DFT results

Task: estimate the r²SCAN result for the triclinic Cs$_2$Cr$_2$Te$_3$ (001) surface in #2.
Answer: surface ionization energy 2.55 eV

Task: estimate the r2SCAN+U result for cubic Ba$_2$FeZrO$_6$ in #225.
Answer: nearest neighbours (Fe–O) 1.98 Å, nearest neighbours (Zr–O) 2.09 Å and nearest neighbours (Ba–O) 2.88 Å

Task: estimate the PET-MAD-S 1.6 (machine-learned potential) result for orthorhombic Pb$_4$GeSn$_3$ in #38 (biaxially strained by -2.4% in the (010) plane).
Answer: lowest optical phonon at the zone centre (negative if imaginary) 16.87 cm⁻¹

Q: What does r²SCAN give for rhombohedral La$_2$NiAl in #160?
A: The reflectance (450 nm) is 59 %, the reflectance (550 nm) is 58 %, the reflectance (633 nm) is 58 % and the reflectance (650 nm) is 58 %.

Q: What does r²SCAN give for an electron trapped by its own lattice distortion in monoclinic RbVO(P$_2$O$_7$) in #14?
A: The trapping energy is 0.77 eV, the level below conduction band is 1.59 eV, the distortion energy is 0.82 eV and the hopping barrier is 0.15 eV.

Task: estimate the HSE06 result for the H$_\text{i}$ defect in beta-digallium triselenide in #9.
Answer: transition level above valence band (+1/-1) 1.62 eV and transition level below conduction band (+1/-1) 0.49 eV

Q: What does HSE06 give for B on Ga's site next to Mg on Ga's site in wurtzite GaN in P63mc (remark: shallow levels aren't counted)?
A: The highest stable charge is 0 e and the lowest stable charge is -1 e.

Task: estimate the r²SCAN result for orthorhombic rubidium metaarsenite in #57.
Answer: strongest Raman line 835 cm-1, strongest Raman line percent of area 23, strongest Raman line efficiency 87 ×10⁻⁹ per cm per sr, total Raman efficiency 380 ×10⁻⁹ per cm per sr and mean electronic permittivity 2.96